Simulation summary

Task: estimate the r²SCAN, quasi-harmonic to first order, at constant pressure, with the electrons' part, if any result for Cu4Si (I4/m).
Answer: heat capacity at constant pressure at 300 K (r2SCAN) 121.5 J/(mol K)

Q: What does r²SCAN+rVV10, quasi-harmonic to first order, at constant pressure, with the electrons' part, if any give for CsAsS₃ (C2/m)?
A: The heat capacity at constant pressure at 300 K (r2SCAN) is 119.0 J/(mol K).

Q: What does r²SCAN, quasi-harmonic to first order, at constant pressure, with the electrons' part, if any give for NiAs-type manganese(II) selenide (MnSe)?
A: The heat capacity at constant pressure at 300 K (r2SCAN) is 49.2 J/(mol K).
In experiments on MnSe (Fm-3m), the heat capacity is 51 J/(mol K) (298 K).

Task: estimate the r²SCAN, quasi-harmonic to first order, at constant pressure, with the electrons' part, if any result for V5B6 (Cmmm).
Answer: heat capacity at constant pressure at 300 K (r2SCAN) 180 J/(mol K)

Q: What does r²SCAN, quasi-harmonic to first order, at constant pressure, with the electrons' part, if any give for Ta₄N₅ (I4/m)?
A: The heat capacity at constant pressure at 300 K (r2SCAN) is 171.0 J/(mol K).

Q: What does r²SCAN, quasi-harmonic to first order, at constant pressure, with the electrons' part, if any give for UCoNi (Imma)?
A: The heat capacity at constant pressure at 300 K (r2SCAN) is 75.6 J/(mol K).

Q: What does r²SCAN, quasi-harmonic to first order, at constant pressure, with the electrons' part, if any give for Ruddlesden-Popper Ba2ZrO4 (I4/mmm)?
A: The heat capacity at constant pressure at 300 K (r2SCAN) is 152.6 J/(mol K).

Q: What does r²SCAN, quasi-harmonic to first order, at constant pressure, with the electrons' part, if any give for HoIn (Pm3̄m)?
A: The heat capacity at constant pressure at 300 K (r2SCAN) is 50.8 J/(mol K).

Task: estimate the r²SCAN, quasi-harmonic to first order, at constant pressure, with the electrons' part, if any result for ordered Mg₀.₇₅Zn₀.₂₅Se (P4̄3m).
Answer: heat capacity at constant pressure at 300 K (r2SCAN) 46.4 J/(mol K)

Q: What does r²SCAN, quasi-harmonic to first order, at constant pressure, with the electrons' part, if any give for Sr₄Dy₂NiAl₂O₁₁ (C2/m)?
A: The heat capacity at constant pressure at 300 K (r2SCAN) is 404 J/(mol K).

Task: estimate the r²SCAN, quasi-harmonic to first order, at constant pressure, with the electrons' part, if any result for alpha-Al2O3 (R-3c).
Answer: heat capacity at constant pressure at 300 K (r2SCAN) 80.0 J/(mol K)
When it is measured, the heat capacity is 79.04 J/(mol K) (α).

Task: estimate the r²SCAN, quasi-harmonic to first order, at constant pressure, with the electrons' part, if any result for Ca₃MgPd₂Ag (Cmcm).
Answer: heat capacity at constant pressure at 300 K (r2SCAN) 173.6 J/(mol K)

Task: estimate the r²SCAN, quasi-harmonic to first order, at constant pressure, with the electrons' part, if any result for HfZr₂C₂ (C2/c).
Answer: heat capacity at constant pressure at 300 K (r2SCAN) 103.0 J/(mol K)

Q: What does r²SCAN+rVV10, quasi-harmonic to first order, at constant pressure, with the electrons' part, if any give for ZnAl₂GeN₄ (Pmn2₁)?
A: The heat capacity at constant pressure at 300 K (r2SCAN) is 131.2 J/(mol K).

Q: What does r²SCAN, quasi-harmonic to first order, at constant pressure, with the electrons' part, if any give for SrLaMnNbO6 (Pc)?
A: The heat capacity at constant pressure at 300 K (r2SCAN) is 208 J/(mol K).

Q: What does r²SCAN+rVV10, quasi-harmonic to first order, at constant pressure, with the electrons' part, if any give for NaC4 (Immm)?
A: The heat capacity at constant pressure at 300 K (r2SCAN) is 63.0 J/(mol K).

Task: estimate the r²SCAN, quasi-harmonic to first order, at constant pressure, with the electrons' part, if any result for Zn3CoFe8O16 (P-4m2).
Answer: heat capacity at constant pressure at 300 K (r2SCAN) 560 J/(mol K)

Q: What does r²SCAN, quasi-harmonic to first order, at constant pressure, with the electrons' part, if any give for GdAgSn (P6₃mc)?
A: The heat capacity at constant pressure at 300 K (r2SCAN) is 75.0 J/(mol K).

Q: What does r²SCAN, quasi-harmonic to first order, at constant pressure, with the electrons' part, if any give for Ba₄Ta₆O₁₉ (I23)?
A: The heat capacity at constant pressure at 300 K (r2SCAN) is 574 J/(mol K).

Task: estimate the r²SCAN, quasi-harmonic to first order, at constant pressure, with the electrons' part, if any result for delta′-niobium mononitride (NbN) (P6₃/mmc).
Answer: heat capacity at constant pressure at 300 K (r2SCAN) 37.6 J/(mol K)
In experiments on NbN (phase not stated), the heat capacity is 38.99 J/(mol K) (298.15 K).

Q: What does r²SCAN+rVV10, quasi-harmonic to first order, at constant pressure, with the electrons' part, if any give for Bi2Sn4Se7 (C2/m)?
A: The heat capacity at constant pressure at 300 K (r2SCAN) is 329 J/(mol K).

Q: What does r²SCAN, quasi-harmonic to first order, at constant pressure, with the electrons' part, if any give for Al2Si2O7 (C2/c)?
A: The heat capacity at constant pressure at 300 K (r2SCAN) is 167 J/(mol K).

Q: What does r²SCAN, quasi-harmonic to first order, at constant pressure, with the electrons' part, if any give for Ag2GeS3 (P21/c)?
A: The heat capacity at constant pressure at 300 K (r2SCAN) is 141.6 J/(mol K).

Q: What does r²SCAN, quasi-harmonic to first order, at constant pressure, with the electrons' part, if any give for Hf₆C₂N₅ (C2/m)?
A: The heat capacity at constant pressure at 300 K (r2SCAN) is 256 J/(mol K).

Q: What does r²SCAN, quasi-harmonic to first order, at constant pressure, with the electrons' part, if any give for Ba₄Re₆O₁₉ (I23)?
A: The heat capacity at constant pressure at 300 K (r2SCAN) is 568 J/(mol K).

Task: estimate the r²SCAN, quasi-harmonic to first order, at constant pressure, with the electrons' part, if any result for ordered Mg₀.₂Zn₀.₈Te (I4̄).
Answer: heat capacity at constant pressure at 300 K (r2SCAN) 48.2 J/(mol K)

Q: What does r²SCAN, quasi-harmonic to first order, at constant pressure, with the electrons' part, if any give for Cu₂Ag₆Zn₃Si₂ (Pmma)?
A: The heat capacity at constant pressure at 300 K (r2SCAN) is 325 J/(mol K).

Task: estimate the r²SCAN, quasi-harmonic to first order, at constant pressure, with the electrons' part, if any result for Mg₂Cu₃Zn (P6₃/mmc).
Answer: heat capacity at constant pressure at 300 K (r2SCAN) 145.8 J/(mol K)

Task: estimate the r²SCAN, quasi-harmonic to first order, at constant pressure, with the electrons' part, if any result for YCoNi (Imma).
Answer: heat capacity at constant pressure at 300 K (r2SCAN) 74.1 J/(mol K)

Q: What does r²SCAN, quasi-harmonic to first order, at constant pressure, with the electrons' part, if any give for ScSbO₄ (Pnc2)?
A: The heat capacity at constant pressure at 300 K (r2SCAN) is 109.8 J/(mol K).

Q: What does r²SCAN, quasi-harmonic to first order, at constant pressure, with the electrons' part, if any give for TiNb₂Co₂NiSi₃ (Pnma)?
A: The heat capacity at constant pressure at 300 K (r2SCAN) is 198.0 J/(mol K).

Q: What does r²SCAN, quasi-harmonic to first order, at constant pressure, with the electrons' part, if any give for Sc₄Ir₂Pd (R3̄m)?
A: The heat capacity at constant pressure at 300 K (r2SCAN) is 169.4 J/(mol K).